Formula  Space group  Case  observed  Functional  Remark  Result
La2Pd5Sn  I4mm  -  -  DFT (r2SCAN)  -  unscreened Drude ħω_p 1.76 eV; lowest principal unscreened plasma frequency 1.60 eV; lowest plasmon energy 11.15 eV; plasmonic figure of merit −ε′/ε″ at 633 nm 0.07; solar absorptance at zero transmittance 44 %; daylight transmittance of a 10 nm film 28 %
zinc selenide (110) (F-43m) with a silver oxide (110) (Pn-3m) overlayer  -  -  -  r2SCAN+rVV10 with HSE06 band edges  -  valence-band edge of the film above that of the substrate 0.0468 eV; conduction-band edge of the film above that of the substrate -1.26 eV
Y4SbTe2S  P2/m  -  -  r2SCAN+rVV10  -  average Bader volume per Y atom 16.8 Å³; average Bader volume per Sb atom 39.6 Å³; average Bader volume per Te atom 40.5 Å³; average Bader volume per S atom 29.3 Å³
Pd14InTe  P4/mmm  -  -  DFT (r2SCAN)  -  interband imaginary permittivity ε″ at 3 eV 11; interband imaginary permittivity ε″ at 5 eV 5.5
Ac2NpO6  Pnnm  -  -  DFT (r2SCAN)  -  magnitude of the spin contribution to the neptunium magnetic moment in the presence of SOC 0.92 Bohr magnetons; total ms (with SOC) 0.95 μB per formula unit
goethite (FeO(OH))  Pnma  at 300 K  thermal conductivity = 2.91 W/(m K) (goethite, polycrystal, 298 K)  r2SCAN+U  -  lattice thermal conductivity (kL) 14 W/(m·K); isotopically pure κph 14 W/(m·K); lattice thermal conductivity including grain-boundary scattering (100 nm grains) 8.3 W/(m·K); phononic thermal diffusivity 4.6 mm²/s; ρc_v 2.97 MJ/(m³ K); Cv-weighted anharmonic phonon linewidth as % of frequency 1.7
elpasolite Rb2NaHoF6  -  -  -  DFT (r2SCAN)  -  electron occupation of the 4p subshell per rubidium atom 6.0; VBM-referenced center of mass of the occupied Rb 4p partial DOS -6.88 eV; electron occupation of the 5d subshell per holmium atom 1.1; VBM-referenced center of mass of the occupied Ho 5d partial DOS -1.34 eV; electron occupation of the 2p subshell per fluorine atom 5.7; VBM-referenced center of mass of the occupied F 2p partial DOS -0.69 eV
Sr2RhCu3Sn4  P-4m2  -  -  DFT (r2SCAN)  -  shortest Cu–Sn bond length 2.62 Å; shortest Rh–Sn bond length 2.62 Å; shortest Sr–Sn bond length 3.47 Å
Ti2IBr3  Pmn2_1  -  -  r2SCAN+U+rVV10  -  effective electron mass in the a direction 2.8 m_e; electron effective mass along [010] 3.8 m_e; electron mass parallel to the c-axis 18 m_e
CaBiInCl6  P-31c  -  -  r2SCAN+rVV10 shifted to the HSE06 gap  -  long-wavelength limit of the optical refractive index n∞ 1.94; electronic contribution to the dielectric constant 3.77; real refractive index (589 nm) 2.02; optical anisotropy Δn in the long-wavelength limit 0.014; birefringence (λ = 589 nm) 0.010; Vd 16
MoRh6Pd  P-6m2  -  -  DFT (r2SCAN)  -  shear modulus of elasticity 108 GPa; Young's modulus 288 GPa
Hf2AuNi  Amm2  -  -  SevenNet-0 (machine-learned potential)  without LO-TO splitting  ω_max(Γ) 175 cm-1
cubic Y2O3  Ia-3  B on Y's site, site 8a at 0 0 0, in the growth that favours it most  -  r2SCAN with HSE06 band edges  further charges may be stable  formation energy E_f of the defect with charge +4 for a Fermi level at the top of the valence band 0.25 eV; formation energy E_f of the defect with charge +3 for a Fermi level at the top of the valence band 0.82 eV; formation energy E_f of the defect with charge +2 for a Fermi level at the top of the valence band 1.70 eV; formation energy E_f of the defect with charge +1 for a Fermi level at the top of the valence band 1.81 eV; formation energy E_f of the defect with charge 0 for a Fermi level at the top of the valence band 3.19 eV
LaPdSbO6  P-31c  -  -  DFT (r2SCAN)  -  band-gap shift per unit pressure 19.2 meV/GPa; calculated dE_g/d ln V -2.77 eV; calculated slope of the minimum direct gap vs. ln(V/V0) -2.84 eV; K 144 GPa
Si4C3Ge  P-43m  -3% (001) biaxial strain  -  hybrid DFT (HSE06)  doubtful: the k-mesh, or the interpolation on it, may be too coarse  DOS near EF (about ±0.2 eV) 0.083 states/eV per atom
In4NP2As  P1  Fe substituting for In (site 3 of 4), 1 in 16  -  DFT (PBEsol)  doubtful: the moment doesn't fit the electron count, so bands are partly filled on this k-mesh  total spin moment per cell 4.667 Bohr magnetons; maximum atom-resolved spin moment 3.246 Bohr magnetons
rutile NbO2  P42/mnm  at 2.5 GPa  -  BLYP  -  DOS near EF (about ±0.2 eV) 0.567 states/eV per atom
C6H3Br3N2  Pca2_1  -  -  r2SCAN+rVV10  -  mean atoms-in-molecules (AIM) charge on C 0.33 e; mean atoms-in-molecules (AIM) charge on N -1.24 e; mean atoms-in-molecules (AIM) charge on Br 0.02 e
Pt2TeSe3  C2/m  -  -  r2SCAN+rVV10 shifted to the HSE06 gap  -  calculated absorption onset energy minus bandgap 0.77 eV; absorption threshold for vertical transitions at α = 10 μm⁻¹ 1.50 eV; direct optical absorption coefficient α at λ = 589 nm 46 per μm; maximum theoretical PV efficiency for a 0.5-micrometer-thick absorber (direct absorption only) 4.7 %
MgO  -  -  -  DFT (r2SCAN)  -  temperature coefficient of the conduction band edge at 300 K (fixed lattice) -0.25 meV/K; conduction band edge shift due to zero-point motion in a fixed cell -231 meV; phonon-induced CBM shift at T = 300 K in a fixed cell -263 meV
ZrTi2Ni2Pd2As4  Pm  -  -  DFT (r2SCAN)  metallic, and in good metals electrons carry most of the heat  ratio of bulk modulus to shear modulus 2.28; longitudinal speed of sound 5.41 km/s; shear-wave speed cs 2.85 km/s; mean sound speed 3.19 km/s; TD 376 K; minimum lattice thermal conductivity κ_min 0.97 W/(m·K)
TiMn3Ga2C2  P3m1  -  -  DFT (r2SCAN)  -  interband imaginary permittivity ε″ at 0.5 eV 57; interband imaginary permittivity ε″ at 0.75 eV 39; interband imaginary permittivity ε″ at 1 eV 27; interband imaginary permittivity ε″ at 1.25 eV 25; interband imaginary permittivity ε″ at 1.5 eV 25; interband imaginary permittivity ε″ at 2 eV 25
BiIn3Br6  P2_1/c  -  -  r2SCAN+rVV10  -  Vzz at the Bi nucleus -7.45 ×10²¹ V/m²; electric field gradient asymmetry η at the bismuth nucleus 0.10; absolute value of eQV_zz/h at the bismuth nucleus 76.0 MHz; frequency of the uppermost Bi NQR line 12.7 MHz
Ti3MnCo4  R-3m  (01-18) face  -  DFT (r2SCAN)  -  E_vac − EF 4.44 eV